In2Sb2Se3Te3 [Imm2] by PBEsol -> unit cell volume 548.2 Å³, number of formula units Z 2
Na2Ba4O5 [R-3m, No. 166] by r2SCAN+rVV10 -> volume of the unit cell (hexagonal axes) 607.5 Å³, number of atoms in the cell 33
K5Pb3CuI12 [Pm, No. 6] by HSEsol -> unit-cell volume (Z = 1) 1016 Å³
Zn7Se3Te4 [R3m, No. 160] by PBEsol -> volume of the conventional unit cell (hexagonal axes) 1071 Å³, number of atoms in the cell 42
Cu2Te [P43212] by vdW-DF3-opt1 -> conventional cell volume (Z = 4) 223.6 Å³, volume per atom 18.63 Å³
VWO5 [I4mm, No. 107] by revPBE -> cell volume V (14 atoms) 239.3 Å³
B2 CoAl by RPBE -> cell volume V (2 atoms) 23.70 Å³
Rb4CuAsBr3 [P-6m2, No. 187] by PBE -> volume of the conventional unit cell 393.4 Å³, number of atoms in the cell 9